First-principles data

According to HSE06, Hg4TeS3 (space group P-43m) (remark: doubtful: it includes the strain energy of another functional's geometry) has a mixing energy relative to HgTe and HgS in the F-43m structure of 29.05 meV per atom.